formula & symmetry & case & functional & result & experiment \\
\hline
ordered AgI0.5Br0.5 & Fd-3m & - & r²SCAN+rVV10 & mass density 6.81 g cm⁻³; decomposition energy (negative if stable) 13 meV atom⁻¹; E_coh 2.66 eV atom⁻¹ & - \\
Ca2MgTl3 & P-3m1 & - & DFT (r2SCAN) & total solar absorptance of a smooth, flat surface 22 %; −ε′/ε″ (250 nm) 1.14; optical reflectivity at a wavelength of 250 nm 58 %; visible light transmittance of a film 10 nm thick 45 % & - \\
α-BaHf(PO4)2 & - & - & DFT (r2SCAN) & rigidity modulus 38 GPa; elastic modulus (E) 95 GPa & - \\
Ca2P2Se6 & P21/c & - & DFT (r2SCAN) & total magnetic moment per atom 0.00 μ_B/atom & - \\
CsHg2 & Imma & wavelength: 555, thickness: 10 & DFT (PBEsol) & color coordinate b* -8; CIELAB chroma 10; total solar absorptance of a smooth, flat surface 58 %; visible light transmittance of a film 10 nm thick 43 %; width of the hyperbolic energy window 0.00 eV; polarization contrast in reflectance at 555 nm 20 points & - \\
ordered InP0.5As0.5(110) surface & I-42d & 8.6 Å thick film & DFT (PBE) & CBM depth below vacuum 4.08 eV & - \\
Mn2Ge & P6_3/mmc & transition: Néel & PBE force theorem & Weiss constant θ from force-theorem Jij -202 K & - \\
Ag3Ir & Pm-3m & - & DFT (PBEsol) & calculated band gap 0.00 eV & - \\
SrNiSi2 & Cmcm & - & DFT (PBE) & E_form -0.51 eV atom⁻¹ & - \\
BeGeF4 & P2_1/m & - & a fit to the RPA's screening (on r²SCAN's bands) & reciprocal screening length 1.32 Å⁻¹ & - \\
fluorite-type PtAl2(110) surface & - & 12.5 Å thick film & optB86b-vdW & average DOS within approximately ±0.2 eV of the Fermi level 0.427 states/eV per atom & - \\
Sr4Ga3GeN2 & Pm & - & r²SCAN+rVV10 & mass density 4.69 g cm⁻³; decomposition energy (negative if stable) 24 meV atom⁻¹; E_coh 3.81 eV atom⁻¹; total DOS at the Fermi energy 0.40 per eV per atom & - \\
VIr4 & I4/m & - & DFT (PBE) & average volume per atom 14.2 Å³/atom & - \\
rock-salt YS & Fm-3m & - & DFT (r2SCAN) & mass density 4.76 g cm⁻³; decomposition energy (negative if stable) -45 meV atom⁻¹; E_coh 5.80 eV atom⁻¹; total DOS at the Fermi energy 0.45 per eV per atom & density 4.95 g/cm³ \\
Cs2NaTiCl6 & Fm-3m & - & DFT (PBE) & E_form -1.89 eV atom⁻¹ & - \\
Sr2Mg2Hg & I4/mmm & - & DFT (r2SCAN) & E_form -0.25 eV atom⁻¹ & - \\
Nb3V2N5 & Amm2 & (100) plane strained biaxially by +2% & DFT (PBEsol) & average DOS within approximately ±0.2 eV of the Fermi level 0.171 states/eV per atom; elastic strain energy 17.82 meV atom⁻¹; mean biaxial stress (tension positive) 14.36 GPa & - \\
tetragonal Na3SbS4 & P-42_1c & - & r²SCAN+rVV10 & rigidity modulus 10.6 GPa; elastic modulus (E) 28 GPa & - \\
Si2OCl2 & C2/m & - & r²SCAN+D4 with independent particles and HSE06's gap & spread of the absorption onset energy E_onset between polarisations 3.26 eV & - \\
InN & - & - & r²SCAN+rVV10 & E_form -0.15 eV atom⁻¹ & formation enthalpy -4.8 kcal/mol (298 K) \\
BaZrMo2S6 & P-6 & - & DFT (r2SCAN) & mass density 4.37 g cm⁻³; decomposition energy (negative if stable) 30 meV atom⁻¹; E_coh 5.16 eV atom⁻¹ & - \\
TiCrRuGe & F-43m & - & DFT (PBE) & mass density 8.16 g cm⁻³; decomposition energy (negative if stable) 146 meV atom⁻¹; E_coh 5.33 eV atom⁻¹; total DOS at the Fermi energy 1.17 per eV per atom & - \\
MnNiAs & P6_3mc & - & DFT (r2SCAN) & E_form -0.39 eV atom⁻¹ & - \\
NaNbS3 & R-3 & - & r²SCAN+rVV10 & mass density 3.16 g cm⁻³; decomposition energy (negative if stable) 51 meV atom⁻¹; E_coh 4.59 eV atom⁻¹ & - \\